HfPdZn₄ (P6/mmm) by N12-SX → density of states within about 0.2 eV of the Fermi energy 0.203 states/eV per atom
Y₃ZrSn₂ (P4̄m2), on the lattice of Sc3ZrSn2 by LDA → density of states within about 0.2 eV of the Fermi energy 0.781 states/eV per atom